Calculated properties

| Crystal | Symmetry | Theory | Result |
|---|---|---|---|
| CuCrZrS₄ | Cm, no. 8 | DFT-r2SCAN | band centre from the valence band top (filled shells, S 3p) -3.32 eV |
| Rb₂SnTeS₅ | Cmc2₁, no. 36 | r²SCAN+rVV10 | band centre from the valence band top (filled shells, Te 5s) -11.31 eV; electrons per atom (filled shells, Te 5p) 3.0; electrons per atom (filled shells, S 3p) 4.8; band centre from the valence band top (filled shells, S 3p) -1.97 eV |